crystal	symmetry	system	method	result
Yb2O2(CN2)	P-3m1	-	r2SCAN	vibrational Helmholtz energy A_vib at 50 K 83 meV per atom; vibrational Helmholtz energy A_vib at 100 K 82 meV per atom; vibrational Helmholtz energy A_vib at 200 K 72 meV per atom; vibrational Helmholtz energy A_vib at 298 K 55 meV per atom; vibrational Helmholtz energy A_vib at 600 K -32 meV per atom; vibrational Helmholtz energy A_vib at 1000 K -200 meV per atom
HoWO4Cl	C2/m	electrons	r2SCAN+SOC	thermopower at 600 K for a doping level of 1e+18 cm⁻³ -624 μV K⁻¹; thermopower at 600 K for a doping level of 1e+19 cm⁻³ -426 μV K⁻¹; thermopower at 600 K for a doping level of 1e+20 cm⁻³ -233 μV K⁻¹; thermopower at 600 K for a doping level of 1e+21 cm⁻³ -75 μV K⁻¹